Calculated properties

| Compound | Symmetry | Method | Result |
|---|---|---|---|
| SrGaAsO | R3m | r2SCAN | density 4.92 g/cm³; energy above competing phases 9 meV/atom; cohesive energy 4.38 eV/atom |
| MgV₂CN₂ | P3̄m1 | r2SCAN | density 5.09 g/cm³; energy above competing phases 47 meV/atom; cohesive energy 5.67 eV/atom; states at Fermi level 0.31 per eV per atom |